Computed values

Crystal	Space group	Case	Functional	Remark	Highest zone-center phonon [cm⁻¹]
hexagonal HfNi$_6$Ge$_6$	P6/mmm	-	DFT-PBEsol	without LO-TO splitting	347
Y2PdTe	R-3m	-	DFT-r2SCAN	without LO-TO splitting	161
CsCuS	Cmcm	+2.4% uniaxial strain along [010], other dimensions held	DFT-r2SCAN	without LO-TO splitting	416
tetragonal Ti$_2$Ni$_2$GaBi	I$\bar{4}$2d	-	DFT-r2SCAN	without LO-TO splitting	286
β-BaZrP$_2$O$_8$	-	-	DFT-r2SCAN	without LO-TO splitting	1207
BaHfAs2	P63/mmc	-	SevenNet-l3i5 (machine-learned potential)	without LO-TO splitting	179
Ti2Pd3	C2/m	-	DFT-r2SCAN	without LO-TO splitting	261
spinel Tm$_2$MgSe$_4$	-	-	r2SCAN+rVV10	without LO-TO splitting	265
orthorhombic Ag$_2$MgF$_4$	Cmmm	-	DFT-r2SCAN	without LO-TO splitting	455
YIrAl	Pnma	-	DFT-r2SCAN	without LO-TO splitting	301
austinite (CaZn(AsO$_4$)(OH))	-	-	DFT-r2SCAN	without LO-TO splitting	3424
trigonal NaRhS$_2$	P$\bar{3}$m1	+2% [11$\bar{2}$0] uniaxial strain, lateral dimensions fixed	r2SCAN+D3(BJ)-ATM	without LO-TO splitting	324